Calculated properties

compound & theory & remark & vibrational contribution to the entropy at 300 K [k_B per atom] & zero-point vibrational energy [meV atom⁻¹] \\
\hline
a-Ta$_{0.54}$Y$_{0.29}$Zr$_{0.17}$O$_{2.125}$ & r²SCAN+rVV10 & a learned potential made the glass & 2.42 & 68.9 \\
amorphous Ti43Zr30Si27 & DFT (r2SCAN) & a learned potential made the glass & 3.49 & 38.8 \\
a-Ta$_{0.8}$Ti$_{0.13}$Si$_{0.07}$O$_{2.4}$ & r²SCAN+rVV10 & a learned potential made the glass & 2.36 & 74.3 \\
a-Ti$_{0.61}$Si$_{0.39}$O$_{2}$ & r²SCAN+rVV10 & a learned potential made the glass & 1.95 & 86.6 \\
a-S$_{76}$Sb$_{24}$ & r²SCAN+rVV10 & a learned potential made the glass & 4.22 & 36.5 \\
amorphous Ge26P14Si7Te53 & r²SCAN+rVV10 & a learned potential made the glass & 5.05 & 27.3 \\
a-Ge$_{13}$Sb$_{14}$Te$_{73}$ & r²SCAN+rVV10 & a learned potential made the glass & 5.99 & 17.6 \\
a-Zn$_{0.71}$In$_{0.29}$O$_{1.145}$ & r²SCAN+rVV10 & a learned potential made the glass & 2.81 & 57.6 \\
a-In$_{0.85}$Sn$_{0.15}$O$_{1.575}$ & r²SCAN+rVV10 & a learned potential made the glass & 2.66 & 61.2 \\
a-B$_{0.72}$Si$_{0.2}$C$_{0.08}$ (2.234 g/cc) & r²SCAN+rVV10 & a learned potential made the glass & 1.25 & 104 \\
amorphous La92Hf8 oxide & r²SCAN+rVV10 & a learned potential made the glass & 3.22 & 48.2 \\
a-Al$_{0.45}$Y$_{0.24}$Si$_{0.19}$Hf$_{0.12}$O$_{x}$N$_{y}$ (N/(N+O) = 0.19) & r²SCAN+rVV10 & a learned potential made the glass & 1.92 & 84.2 \\